DFT results

Crystal, Symmetry, Case, Theory, Remark, Result
Sr3Ga2As4, C2/c, -, r²SCAN+rVV10, -, elastic constant (C11) 92.7 GPa; elastic constant (C12) 23.1 GPa; elastic constant (C13) 32.9 GPa; elastic constant (C22) 116 GPa; elastic constant (C23) 25.9 GPa; elastic constant (C33) 78.3 GPa
amorphous Hf51Al26Ti23 oxide, -, -, r²SCAN+rVV10, a learned potential made the glass, mean Born charge (Al) 3.05 e; mean Born charge (Hf) 4.99 e; mean Born charge (O) -2.36 e; mean Born charge (Ti) 4.66 e
H4SnNCl3, R3, -, PBEsol, -, lowest optical phonon at the zone centre (negative if imaginary) 58.32 cm⁻¹
Cd4Te3Se, P-43m, -, r²SCAN+rVV10, -, volume 33.0 Å³ per atom
Cu8Be, I4/mmm, -, r²SCAN, -, magnetic moment 0.00 μB per atom
silver metagermanate, Cmc21, "(100) surface, outermost layer AgO, subsurface GeO, from the bulk band edges", r²SCAN, -, surface ionization energy 5.77 eV
La6P5Te, C2/m, -, r²SCAN+rVV10, -, bulk modulus 75 GPa
Zr2Nb3Fe7, P-3m1, "double counting: fixed, bands: pbesol, kelvin: 600", PBEsol+DMFT at 600 K with a fixed double counting, -, "magnetic ions' share of the states at the poorer edge of the gap by DMFT, taken as 0 if there is no gap or a wide band sets it 0.00 %"
Sr2RhGe, R3m, -, r²SCAN+rVV10, -, width of hyperbolic range 0.42 eV; mean interband ε2 from 800 to 2500 nm 16
NaAg2NpCl8, P-1, -, r²SCAN+rVV10, -, magnetic moment 0.17 μB per atom
NbSeI, R3m, -, r²SCAN+rVV10, -, "rms displacement at 298 K (Nb, c) 0.084 Å; rms displacement at 298 K (Nb, perpendicular to c) 0.081 Å; rms displacement at 298 K (Se, c) 0.092 Å; rms displacement at 298 K (Se, perpendicular to c) 0.092 Å; rms displacement at 298 K (I, c) 0.090 Å; rms displacement at 298 K (I, perpendicular to c) 0.093 Å"
Mg2ZnAl2, P2/m, -, PBEsol, -, volume 18.2 Å³ per atom
Ca2PdPt3Al4, P-4m2, -, r²SCAN, -, elastic constant (C11) 137 GPa; elastic constant (C12) 80.0 GPa; elastic constant (C13) 106 GPa; elastic constant (C33) 143 GPa; elastic constant (C44) 34.2 GPa; elastic constant (C66) 10.0 GPa
ordered MgTe0.5S0.5, P3m1, -, r²SCAN+rVV10, -, elastic constant (C11) 69.8 GPa; elastic constant (C12) 37.3 GPa; elastic constant (C13) 32.2 GPa; elastic constant (C33) 73.3 GPa; elastic constant (C44) 13.6 GPa; elastic constant (C14) -1.8 GPa
MnAlF5, Cmcm, -, r²SCAN+U, -, magnetic moment 0.00 μB per atom
double perovskite Sr2ZnUO6, -, -, r²SCAN, -, elastic constant (C44) 62.6 GPa; elastic constant (C55) 52.7 GPa; elastic constant (C66) 34.9 GPa; elastic constant (C15) 2.0 GPa; elastic constant (C25) 3.9 GPa; elastic constant (C35) -4.9 GPa
CaY3Sb4S12, Pm, (100) surface, r²SCAN, "on the first side of (100), O next to Y, H to S and Y", barrier to splitting gaseous H2O in r2SCAN 0.06 eV; barrier to splitting adsorbed H2O in r2SCAN 0.89 eV; transition-state energy for splitting H2O in r2SCAN 0.06 eV
HfCu2Au8, C2/m, -, r²SCAN, -, states at Fermi level with spin-orbit coupling 0.25 per eV per atom
HfV2Pd9, P4/mmm, -, r²SCAN, -, largest spin moment within a sphere 1.87 μB
ZrCuAs2, P4/nmm, -, r²SCAN, -, elastic constant (C11) 195 GPa; elastic constant (C12) 93.1 GPa; elastic constant (C13) 86.1 GPa; elastic constant (C33) 172 GPa; elastic constant (C44) 48.0 GPa; elastic constant (C66) 67.0 GPa
TaRu3, Pm-3m, -, r²SCAN, -, formation energy -0.20 eV per atom
tristrontium tungstate, C2/m, -, r²SCAN, -, mean distance from Sr to its 5 nearest neighbours 2.508 Å
orthorhombic distrontium silicide, Pnma, "substitutional Li impurity at the Sr site (Li_Sr), multiplicity 4, Wyckoff letter c, fractional position 0.15, 0.25, 0.58", r²SCAN with HSE06 band edges, -, transition level above valence band (0/-1) 0.01 eV; transition level below conduction band (0/-1) 0.81 eV
Zr3PtP, Cmcm, -, r²SCAN, -, elastic constant (C11) 217 GPa; elastic constant (C12) 113 GPa; elastic constant (C13) 91.9 GPa; elastic constant (C22) 166 GPa; elastic constant (C23) 108 GPa; elastic constant (C33) 234 GPa